First-principles data

Compound & Space group & Theory & DOS at E$_F$ [per eV per atom] \\
\hline
NbVMnNi9 & R3m & r²SCAN & 0.39 \\